- Mg(BC4N4)2·6H2O (space group P-1, no. 2): r2SCAN+rVV10 mean Bader atomic volume of magnesium 4.6 Å³, mean Bader atomic volume of boron 1.9 Å³, mean Bader atomic volume of carbon 11.9 Å³, mean Bader atomic volume of oxygen 18.7 Å³, mean Bader atomic volume of nitrogen 21.8 Å³, mean Bader atomic volume of hydrogen 2.0 Å³
- Mg14ZnBi (space group Amm2): r2SCAN meta-GGA plasma energy ħω_p 4.66 eV, square root of the mean-square Fermi velocity 7.20 ×10⁵ m/s, product of resistivity and mean free path 17.2 ×10⁻¹⁶ Ω m², ωp,min 4.43 eV, maximum plasma frequency 4.82 eV, ρ × λ (best axis) 16.3 ×10⁻¹⁶ Ω m²
- NaLi2ScBr6 (space group C2, no. 5): r2SCAN+rVV10 volume per atom 26.1 Å³ per atom
- ScSbO4 (space group Cmmm, no. 65): r2SCAN meta-GGA mean on-site force constant Φii of Sc 260 N/m, mean on-site force constant Φii of Sb 553 N/m, mean on-site force constant Φii of O 231 N/m
- Y2GaAl3 (space group Pmm2): r2SCAN meta-GGA elastic constant C44 73.2 GPa, elastic constant C55 79.5 GPa, elastic constant C66 79.9 GPa
- VMo5B4 (space group P4/m): r2SCAN with the coupling to phonons Sommerfeld coefficient γ (r2SCAN, SOC-corrected where applicable) 16.18 mJ/(mol K²)
- Au3Sn2Sb (space group P63/mmc): r2SCAN+rVV10 K0 94 GPa
- SmIrSb (space group Pnma), (001) surface, ending in IrSb over Sm: r2SCAN meta-GGA direction-averaged surface stress (tensile positive) 1.8 N/m
- Fm-3m NaCl(110) on Pnma LaRhO3(001), fit 2: r2SCAN+rVV10 W_sep 1.07 J/m^2, minimum interfacial distance 2.11 Å, interface dipole -1.48 eV
- BaAu3Si2 (space group C2/m): r2SCAN meta-GGA resistivity–mean free path product along the worst axis 37.7 ×10⁻¹⁶ Ω m²
- hexagonal BaBr2 (space group P-62m, no. 189): r2SCAN+rVV10 ΔE_hull 0.0 meV per atom, cohesive energy of the solid 4.28 eV per atom, D_calc 4.92 g/cm³ [measured: BaBr2 (Pnma): cohesive energy 4.04 eV per atom (heats of formation); BaBr2 (orthorhombic, Pnma): density 4.79 g/cm³ (298 K)]
- MgCdSn2As4 (space group I-4), at 600 K: r2SCAN+rVV10 κph ∥ a 3.4 W/(m·K), b-axis lattice thermal conductivity 3.4 W/(m·K), c-axis lattice thermal conductivity 3.2 W/(m·K)